Calculated properties

According to PET-OMAD, HfTiC2 (hafnium titanium carbide) in R-3m, #166 has a rise of pressure for each kelvin at fixed volume and 300 K by a learned potential of 4.60 MPa/K.